| crystal | space group | method | E_form [eV per atom] |
|---|---|---|---|
| ErSi | Cmcm, orthorhombic | DFT (r2SCAN) | -0.90 |